Computed values

RbMgBrCl2 [#123]; r²SCAN+rVV10; Vzz(Rb): 0.94 ×10²¹ V/m²; asymmetry parameter η of the Rb EFG tensor: 0.00; magnitude of CQ(Rb): 3.04 MHz; highest ν_NQR(Rb): 1.52 MHz; Vzz(Mg): 0.51 ×10²¹ V/m²; asymmetry parameter η of the Mg EFG tensor: 0.00